DFT results

## full-Heusler LiPd2Si
r²SCAN results
conventional cell volume (16 atoms): 205.8 Å³

## ZrCoGe (Pnma)
HSE results
conventional cell volume: 182.5 Å³
number of atoms in the cell: 12
volume per atom: 15.21 Å³

## TiS (titanium monosulphide) (P4/nmm)
PET-OMat-S (machine-learned potential) results
remark: doubtful: it relaxed to a cell whose proportions differ from the given one's by over 8%
conventional cell volume: 64.08 Å³
number of atoms in the cell: 4

## MgMn2O4 (I41/amd)
r²SCAN results
conventional cell volume (28 atoms): 303.8 Å³

## LuPd (P21/m)
SOGGA results
conventional cell volume (4 atoms): 80.62 Å³

## Ga3AlAs4 (Pm)
PET-MAD-S 1.6 (machine-learned potential) results
conventional cell volume: 365.9 Å³
number of formula units Z: 2

## HfNiSi3 (Cmmm)
HSE results
conventional cell volume: 293.0 Å³
number of atoms in the cell: 20

## cubic yttrium sesquioxide
r²SCAN+U results
conventional cell volume (Z = 16): 1194 Å³

## HfZrSi2O8 (I-4m2)
MACE-MPA-0 (machine-learned potential) results
conventional cell volume: 268.2 Å³
number of formula units Z: 2

## SnSi4 (I-4m2)
GFN1-xTB (tight binding) results
conventional cell volume: 473.7 Å³
number of formula units Z: 4
volume per atom: 23.69 Å³

## BiCu2O2(PO4) (Pnma)
HSE results
conventional cell volume: 481.2 Å³
number of formula units Z: 4
volume per atom: 12.03 Å³

## beta-trigermanium tetranitride
optB88-vdW results
conventional cell volume: 178.9 Å³
number of formula units Z: 2

## RbMgSbI6 (P312)
vdW-DF-C09 results
remark: doubtful: it relaxed to a cell whose proportions differ from the given one's by over 8%
conventional cell volume: 383.7 Å³
number of formula units Z: 1
volume per atom: 42.63 Å³

## Y2Ni3Cu (P63/mmc)
PET-OMat-S (machine-learned potential) results
conventional cell volume: 188.6 Å³
number of formula units Z: 2
volume per atom: 15.71 Å³

## YAgOSe (P4/nmm)
GGA-PBEsol results
conventional cell volume (8 atoms): 140.9 Å³

## MgLaNiSi2 (I-4m2)
r²SCAN+rVV10 results
conventional cell volume: 182.5 Å³
number of atoms in the cell: 10

## Sb2STe2 (P2/m)
r²SCAN+D3(BJ) results
conventional cell volume (Z = 2): 299.9 Å³

## perovskite lutetium chromite
HSE results
conventional cell volume (20 atoms): 212.4 Å³

## hexagonal InGaO3
DFT-LDA results
conventional cell volume (Z = 2): 112.0 Å³

## Pd2HfGa (Fm-3m)
AM05 results
conventional cell volume (16 atoms): 253.8 Å³

## berlinite-type boron orthophosphate
MACE-MPA-0 (machine-learned potential) results
conventional cell volume: 180.8 Å³
number of formula units Z: 3
volume per atom: 10.04 Å³

## Y2Sn3Si2 (C2/m)
r²SCAN results
conventional cell volume (14 atoms): 328.6 Å³

## KAgH3 (I4/mmm)
BEEF-vdW results
conventional cell volume (20 atoms): 304.9 Å³

## CoZn2 (P-3m1)
PET-OMat-S (machine-learned potential) results
conventional cell volume (Z = 1): 39.25 Å³